First-principles data

Q: What does MACE-MPA-0 (machine-learned potential) give for YWO4 (Cmmm, orthorhombic)?
A: The Hill shear modulus is 68.89 GPa, the Young's modulus (Voigt–Reuss–Hill average) is 182.0 GPa, the VRH Poisson's ratio is 0.321, the longitudinal acoustic velocity (polycrystalline average) is 6.179 km s⁻¹, the polycrystalline shear wave velocity is 3.175 km s⁻¹ and the Debye temperature from elastic constants is 443.1 K.

Task: estimate the GFN1-xTB (tight binding) result for Ga2Al2NP3 (C2, monoclinic).
Answer: Hill shear modulus 40.15 GPa, Young's modulus (Voigt–Reuss–Hill average) 101.9 GPa, VRH Poisson's ratio 0.269, Vickers hardness (empirical model) 6.063 GPa, longitudinal acoustic velocity (polycrystalline average) 6.271 km s⁻¹ and polycrystalline shear wave velocity 3.528 km s⁻¹

Q: What does EAM (force field) give for Ta5MoPt2 (P-4m2, tetragonal)?
A: The Hill shear modulus is 61.69 GPa, the Young's modulus (Voigt–Reuss–Hill average) is 167.6 GPa, the highest zone-center phonon frequency of the computed cell is 258.4 cm⁻¹, the Mo3Pt–Ta3Pt mixing energy (Pm-3n endmembers as reference) is -32.65 meV atom⁻¹, the VRH Poisson's ratio is 0.358 and the longitudinal acoustic velocity (polycrystalline average) is 4.135 km s⁻¹.

Q: What does SevenNet-0 (machine-learned potential) give for B3AlP3As (Amm2)?
A: The Hill shear modulus is 37.05 GPa, the Young's modulus (Voigt–Reuss–Hill average) is 99.78 GPa, the VRH Poisson's ratio is 0.346, the Vickers hardness (empirical model) is 5.595 GPa, the longitudinal acoustic velocity (polycrystalline average) is 6.782 km s⁻¹ and the polycrystalline shear wave velocity is 3.287 km s⁻¹.

Q: What does SevenNet-0 (machine-learned potential) give for MnRh2Sb (I4/mmm) (remark: doubtful: it relaxed to a cell whose proportions differ from the given one's by over 8%)?
A: The Hill shear modulus is 15.03 GPa, the Young's modulus (Voigt–Reuss–Hill average) is 43.78 GPa, the second-order elastic constant C11 is 176.9 GPa, the second-order elastic constant C12 is 154.0 GPa, the second-order elastic constant C13 is 178.7 GPa and the second-order elastic constant C33 is 211.0 GPa.

Q: What does GAM give for MgHg4SeTe4 (Imm2, orthorhombic)?
A: The Hill shear modulus is 12.05 GPa, the Young's modulus (Voigt–Reuss–Hill average) is 31.68 GPa, the VRH Poisson's ratio is 0.314, the longitudinal acoustic velocity (polycrystalline average) is 2.648 km s⁻¹, the polycrystalline shear wave velocity is 1.379 km s⁻¹ and the Debye temperature from elastic constants is 137.7 K.

Q: What does GGA-PBEsol give for ScBiO4 (P2/c)?
A: The Hill shear modulus is 63.50 GPa, the Young's modulus (Voigt–Reuss–Hill average) is 165.8 GPa, the VRH Poisson's ratio is 0.305, the longitudinal acoustic velocity (polycrystalline average) is 5.688 km s⁻¹ and the polycrystalline shear wave velocity is 3.013 km s⁻¹.

Task: estimate the MACE-MPA-0 (machine-learned potential) result for Ti4B2PSe (P-6m2, hexagonal).
Answer: Hill shear modulus 88.29 GPa, Young's modulus (Voigt–Reuss–Hill average) 219.1 GPa, second-order elastic constant C11 226.4 GPa, second-order elastic constant C12 66.25 GPa, second-order elastic constant C13 110.4 GPa and second-order elastic constant C33 255.9 GPa

Task: estimate the MACE-MPA-0 (machine-learned potential) result for SrGaN (P4/nmm).
Answer: Hill shear modulus 23.72 GPa, Young's modulus (Voigt–Reuss–Hill average) 61.87 GPa, second-order elastic constant C11 87.06 GPa, second-order elastic constant C12 30.41 GPa, second-order elastic constant C13 27.08 GPa and second-order elastic constant C33 138.6 GPa

Q: What does GGA-PBEsol give for Rb5NaO2Te (P4/mmm, tetragonal)?
A: The Hill shear modulus is 7.29 GPa, the Young's modulus (Voigt–Reuss–Hill average) is 19.37 GPa, the second-order elastic constant C11 is 33.00 GPa, the second-order elastic constant C12 is 8.32 GPa, the second-order elastic constant C13 is 14.48 GPa and the second-order elastic constant C33 is 28.87 GPa.

Q: What does PET-OMat-S (machine-learned potential) give for In6Te2S (C2/m)?
A: The Hill shear modulus is 11.31 GPa, the Young's modulus (Voigt–Reuss–Hill average) is 28.03 GPa, the VRH Poisson's ratio is 0.239, the longitudinal acoustic velocity (polycrystalline average) is 2.415 km s⁻¹, the polycrystalline shear wave velocity is 1.413 km s⁻¹ and the Debye temperature from elastic constants is 147.2 K.

Task: estimate the SevenNet-0 (machine-learned potential) result for NiCu2Al3 (P4/mmm) (remark: doubtful: it relaxed to a cell whose proportions differ from the given one's by over 8%).
Answer: Hill shear modulus 25.43 GPa, Young's modulus (Voigt–Reuss–Hill average) 71.44 GPa, second-order elastic constant C11 168.2 GPa, second-order elastic constant C12 125.0 GPa, second-order elastic constant C13 109.2 GPa and second-order elastic constant C33 128.8 GPa

Q: What does GGA-PBEsol give for CdHgSe2 (I-42d, tetragonal)?
A: The Hill shear modulus is 14.69 GPa, the Young's modulus (Voigt–Reuss–Hill average) is 40.26 GPa, the second-order elastic constant C11 is 62.36 GPa, the second-order elastic constant C12 is 46.31 GPa, the second-order elastic constant C13 is 46.55 GPa and the second-order elastic constant C33 is 62.79 GPa.

Q: What does MACE-MPA-0 (machine-learned potential) give for Ba2RuGaO6 (Fm-3m, cubic) (remark: not the ground state)?
A: The Hill shear modulus is 68.38 GPa, the Young's modulus (Voigt–Reuss–Hill average) is 176.1 GPa, the second-order elastic constant C11 is 201.8 GPa, the second-order elastic constant C12 is 106.6 GPa, the second-order elastic constant C44 is 87.21 GPa and the VRH Poisson's ratio is 0.288.

Task: estimate the PET-OMat-S (machine-learned potential) result for Co2Ag2CuNi (C2/m, monoclinic).
Answer: Hill shear modulus 46.09 GPa, Young's modulus (Voigt–Reuss–Hill average) 124.0 GPa, VRH Poisson's ratio 0.345, longitudinal acoustic velocity (polycrystalline average) 4.541 km s⁻¹, polycrystalline shear wave velocity 2.209 km s⁻¹ and Debye temperature from elastic constants 311.4 K

Q: What does PET-OMat-S (machine-learned potential) give for Hf3Se (Cmcm)?
A: The Hill shear modulus is 41.99 GPa, the Young's modulus (Voigt–Reuss–Hill average) is 112.7 GPa, the VRH Poisson's ratio is 0.342, the longitudinal acoustic velocity (polycrystalline average) is 3.727 km s⁻¹, the polycrystalline shear wave velocity is 1.825 km s⁻¹ and the Debye temperature from elastic constants is 223.9 K.